Calculated properties

Within hybrid DFT (HSE06), interstitial O in lanthanum metaborate [C2/c] (remark: further charges may be stable) is found to have a (−2/0) level relative to the valence band maximum of 2.21 eV and a (−2/0) level's depth below the conduction band minimum of 5.18 eV. PtCo2Pd [P4mm] was studied in EAM (force field), where its bulk modulus B equals 213 GPa. Sc3Au4Sn4 [Immm] was studied in DFT (r2SCAN), where its resistivity–mean free path product along the worst axis equals 44.0 ×10⁻¹⁶ Ω m². Within r2SCAN+U+rVV10, K2CdFeCl6 [P-1] is found to have a net spin moment of 0.00 μ_B/atom.